Crystal, Space group, Method, Result
BeMg3S4, I-42m, MACE-MPA-0 (machine-learned potential), cell volume V (16 atoms) 330.8 Å³
FeB, P-6m2, PBEsol, cell volume V 15.89 Å³; number of formula units Z 1
Mg4GeSe5, I4/m, LDA, cell volume V 401.7 Å³; number of formula units Z 2
Zn2Cd2SSeTe2, P-4, r2SCAN, cell volume V 442.1 Å³; number of formula units Z 2; volume per atom 27.63 Å³
Ag2NiSn, Pmmn, PBEsol, cell volume V (8 atoms) 129.0 Å³
AlGa3P3As, R3m, HISS, cell volume V (hexagonal axes) 495.6 Å³; number of formula units Z 3; volume per atom 20.65 Å³
Li2SnCl6, Fm-3m, PBEsol, cell volume V (36 atoms) 898.3 Å³; volume per atom 24.95 Å³
In4P2AsSb, R3m, PBE, cell volume V (hexagonal axes) 711.0 Å³; number of formula units Z 3; volume per atom 29.62 Å³
Ta4Nb2C3, P31m, HSE06, cell volume V 124.1 Å³; number of formula units Z 1
La6MoO12, R-3, HSE06, "cell volume V (hexagonal axes, 57 atoms) 904.6 Å³"
B2NP, P3m1, LDA, cell volume V 122.7 Å³; number of formula units Z 3
CsLaGe2O6, P4/mmm, PBEsol, cell volume V (Z = 1) 118.9 Å³